orthorhombic Bi4Ti3Sr in Fmmm by r²SCAN+rVV10 => first-neighbor distance r(Ti–Bi) 2.88 Å, first-neighbor distance r(Sr–Bi) 3.34 Å
orthorhombic La2SiO4Te in Pbcm by r²SCAN => first-neighbor distance r(Si–O) 1.63 Å, first-neighbor distance r(La–O) 2.51 Å, first-neighbor distance r(La–Te) 3.24 Å
cubic AmInCs2I6 in Fm-3m by r²SCAN+rVV10 => first-neighbor distance r(Am–I) 3.10 Å, first-neighbor distance r(In–I) 3.12 Å, first-neighbor distance r(Cs–I) 4.40 Å
monoclinic ZnTlLiBr4 in P21/m by r²SCAN+rVV10 => first-neighbor distance r(Zn–Br) 2.37 Å, first-neighbor distance r(Li–Br) 2.53 Å, first-neighbor distance r(Tl–Br) 3.32 Å
monoclinic CuLaO3 in P21/c by r²SCAN => first-neighbor distance r(Cu–O) 1.81 Å, first-neighbor distance r(La–O) 2.37 Å
Ti2NiPtSn2 in Pm by r²SCAN => first-neighbor distance r(Ti–Ni) 2.53 Å, first-neighbor distance r(Ni–Sn) 2.55 Å, first-neighbor distance r(Ti–Pt) 2.62 Å, first-neighbor distance r(Pt–Sn) 2.65 Å
tetragonal Cu2LiF6 in P42/mnm by r²SCAN => first-neighbor distance r(Cu–F) 1.91 Å, first-neighbor distance r(Li–F) 2.01 Å
hexagonal lutetium manganite in P63cm by r²SCAN+U => first-neighbor distance r(Mn–O) 1.88 Å, first-neighbor distance r(Lu–O) 2.23 Å
tetragonal ZnAu3Ca2Si4 in P-4m2 by r²SCAN => first-neighbor distance r(Au–Si) 2.44 Å, first-neighbor distance r(Zn–Si) 2.55 Å, first-neighbor distance r(Ca–Si) 3.14 Å
perovskite VMnO3 in Pnma by r²SCAN => first-neighbor distance r(V–O) 1.90 Å, first-neighbor distance r(Mn–O) 2.06 Å
trigonal UGaKCl6 in P-31c by r²SCAN+U => first-neighbor distance r(U–Cl) 2.64 Å, first-neighbor distance r(Ga–Cl) 2.99 Å, first-neighbor distance r(K–Cl) 3.18 Å
monoclinic InPtPd in C2/m by r²SCAN => first-neighbor distance r(Pd–In) 2.74 Å, first-neighbor distance r(Pd–Pt) 2.81 Å, nearest-neighbour spacing d(Pt–Pt) 2.83 Å
orthorhombic C8H12CoN2O4S in Pmc21 by r²SCAN+rVV10 => first-neighbor distance r(N–H) 1.02 Å, first-neighbor distance r(H–C) 1.09 Å, nearest-neighbour spacing d(C–C) 1.39 Å, first-neighbor distance r(O–S) 1.48 Å, first-neighbor distance r(Co–O) 2.05 Å
orthorhombic Ru2CaSiC in Cmcm by r²SCAN => first-neighbor distance r(Ru–C) 1.84 Å, first-neighbor distance r(Ru–Si) 2.47 Å, first-neighbor distance r(Ca–C) 2.67 Å
triclinic Sn2HgBaCl8 in P-1 by r²SCAN+rVV10 => first-neighbor distance r(Hg–Cl) 2.33 Å, first-neighbor distance r(Sn–Cl) 2.58 Å, first-neighbor distance r(Ba–Cl) 3.01 Å
Y2Ni6Ga in C2/m by r²SCAN => first-neighbor distance r(Ni–Ga) 2.39 Å, nearest-neighbour spacing d(Ni–Ni) 2.40 Å, first-neighbor distance r(Y–Ni) 2.75 Å
trigonal RuSnBaO6 in P-31c by r²SCAN => first-neighbor distance r(Ru–O) 1.92 Å, first-neighbor distance r(Sn–O) 2.06 Å, first-neighbor distance r(Ba–O) 2.72 Å
monoclinic Zr2BaF10 in C2/c by r²SCAN => first-neighbor distance r(Zr–F) 1.97 Å, first-neighbor distance r(Ba–F) 2.69 Å
monoclinic DySm2Cs3Se6 in C2/m by r²SCAN+rVV10 => first-neighbor distance r(Dy–Se) 2.89 Å, first-neighbor distance r(Sm–Se) 2.94 Å, first-neighbor distance r(Cs–Se) 3.56 Å
orthorhombic Na2GeBr4 in Pbam by r²SCAN+rVV10 => first-neighbor distance r(Ge–Br) 2.79 Å, first-neighbor distance r(Na–Br) 2.94 Å
monoclinic ZnAg2Mg2 in C2/m by r²SCAN => first-neighbor distance r(Ag–Zn) 2.67 Å, first-neighbor distance r(Mg–Ag) 2.80 Å
rhombohedral AmLa2 in R-3m by r²SCAN => first-neighbor distance r(La–Am) 3.67 Å
tetragonal Cd5OS4 in I-4m2 by r²SCAN => first-neighbor distance r(Cd–O) 2.25 Å, first-neighbor distance r(Cd–S) 2.53 Å
HfTiPd2Cu2In2 in P-4m2 by r²SCAN => first-neighbor distance r(Cu–In) 2.73 Å, first-neighbor distance r(Ti–Cu) 2.73 Å, first-neighbor distance r(Pd–In) 2.74 Å, first-neighbor distance r(Ti–Pd) 2.74 Å, first-neighbor distance r(Hf–Pd) 2.79 Å